Computed values

Ga4AlP3NSb (space group #8) | PET-MAD-S 1.6 (machine-learned potential) | volume of the conventional unit cell (20 atoms) 390.1 Å³
rocksalt ZnTe | PET-OMat-S (machine-learned potential) | volume of the conventional unit cell 193.5 Å³ | number of formula units Z 4
GaAl3P3Sb (space group #8) | GFN1-xTB (tight binding) | volume of the conventional unit cell (16 atoms) 358.7 Å³
rhombohedral Ni3S2 | vdW-DF-cx | volume of the conventional unit cell (hexagonal axes) 195.0 Å³ | number of atoms in the cell 15
ScAgBr4 (space group P2/m) | r²SCAN+rVV10 | volume of the conventional unit cell 170.3 Å³ | number of formula units Z 1
Ti6NbV2Zn3 (space group #65) | SevenNet-l3i5 (machine-learned potential) | volume of the conventional unit cell 380.1 Å³ | number of atoms in the cell 24
CaV2O6 (space group #12) | r2SCAN | volume of the conventional unit cell 255.8 Å³ | number of atoms in the cell 18
Sr6TiO8 (space group #225) | r2SCAN | volume of the conventional unit cell (60 atoms) 1007 Å³ | volume per atom 16.79 Å³
TiRu5 (space group #65) | PBEsol | volume of the conventional unit cell (12 atoms) 165.1 Å³
C2H3AgClN (space group #11) | rev-vdW-DF2 | volume of the conventional unit cell (Z = 2) 215.9 Å³
Ba3Cr2O8 (space group #166) | HSE06+D3 | volume of the conventional unit cell (hexagonal axes, Z = 3) 592.0 Å³
CsCl-type MnPd | PBEsol (remark: not the ground state) | volume of the conventional unit cell (2 atoms) 28.93 Å³ | volume per atom 14.47 Å³
HfWO5 (space group #14) | r²SCAN+rVV10 | volume of the conventional unit cell (28 atoms) 336.3 Å³ | volume per atom 12.01 Å³
Ti3Re2Ag (space group #123) | r2SCAN | volume of the conventional unit cell 94.98 Å³ | number of atoms in the cell 6
LiMg3MoO5 (space group #3) | r²SCAN+U | volume of the conventional unit cell (20 atoms) 194.2 Å³ | volume per atom 9.710 Å³
Ca2Ir2In (space group #15) | r2SCAN | volume of the conventional unit cell 448.2 Å³ | number of formula units Z 4 | volume per atom 22.41 Å³